* CaLa₂N (No. 166): r²SCAN+rVV10 density of states at the Fermi energy 0.81 per eV per atom
* Ga₅IrSr (No. 123): r²SCAN density of states at the Fermi energy 0.28 per eV per atom
* La₄Rh₃ (No. 220): r²SCAN density of states at the Fermi energy 0.73 per eV per atom
* Ag₂Ba₃Sr₄ (No. 12): r²SCAN density of states at the Fermi energy 0.69 per eV per atom
* Co2GaGe2 (P-3m1): r²SCAN density of states at the Fermi energy 0.30 per eV per atom
* YZr5 (Amm2): r²SCAN density of states at the Fermi energy 0.64 per eV per atom
* GaPd₁₄Sc (No. 123): r²SCAN density of states at the Fermi energy 0.95 per eV per atom
* β-CeIr₂Si₂: r²SCAN density of states at the Fermi energy 0.62 per eV per atom